Computed values

Formula; Space group; Functional; Result
Zr2Zn; I4/mmm; DFT-r2SCAN; "isochoric molar heat capacity at 50 K 27.0 J/(mol K); isochoric molar heat capacity at 100 K 54.0 J/(mol K); isochoric molar heat capacity at 200 K 68.7 J/(mol K); isochoric molar heat capacity at 298 K 72.0 J/(mol K); isochoric molar heat capacity at 600 K 74.1 J/(mol K); isochoric molar heat capacity at 1000 K 74.7 J/(mol K)"
AsPd6Sc; P4/mmm, No. 123; DFT-r2SCAN; "energy above hull (E_hull) 113 meV atom⁻¹; E_coh 4.47 eV/atom; total DOS at the Fermi energy 0.30 per eV per atom; unenhanced Sommerfeld coefficient γ 5.60 mJ/(mol K²); ρ_calc 10.23 g/cc"